Simulation summary

Within RPBE, cubic SrTiO3 (Pm-3m) is found to have a unit cell volume (5 atoms) of 62.58 Å³.

CuYLa2O5 (Pmmm) was studied in r2SCAN, where its unit-cell volume (9 atoms) equals 144.5 Å³ and its volume per atom equals 16.06 Å³.